MgO3V in Cmcm by r2SCAN+U → magnetic moment per formula unit 0.00 μB
C4HfTi5 in C2/m by PBEsol → magnetic moment per formula unit 0.00 μB
L12 Fe3Pd by LDA → magnetic moment per formula unit 5.59 μB
luzonite-type As4Ga3In by r2SCAN+rVV10 → magnetic moment per formula unit 0.00 μB
AuEu6Pt2 in P-31m by LDA (VWN) (remark: another spin order may be lower) → magnetic moment per formula unit 41.81 μB
O7Sn3Zn in P63 by r2SCAN → magnetic moment per formula unit 0.00 μB
Cu2MgIn2S5 in Cm by r2SCAN → magnetic moment per formula unit 0.00 μB
Nb4ReTa4 in I4/mmm by r2SCAN → magnetic moment per formula unit 0.00 μB
C4NNb5 in I4/m by r2SCAN → magnetic moment per formula unit 0.00 μB
Cs2CuCl4 (cesium tetrachlorocuprate) in Pnma by PBE+D3 (remark: in its own antiferromagnetic order) → magnetic moment per formula unit 0.00 μB
K2O12P4Pb in I-4 by r2SCAN → magnetic moment per formula unit 0.00 μB
Ni5Sc in Cmmm by r2SCAN+SOC → magnetic moment per formula unit 1.95 μB
CuLiO6Pt2 in R32 by r2SCAN (remark: another spin order may be lower) → magnetic moment per formula unit 1.98 μB
Mn4Re12Ru12Ti in I-43m by PBE → magnetic moment per formula unit 0.00 μB
Tc2Th in R-3m by PBE → magnetic moment per formula unit 0.00 μB
Au2MgMnN2Ni4 in I4/mmm by PBEsol+SOC (remark: not the ground state) → magnetic moment per formula unit 3.56 μB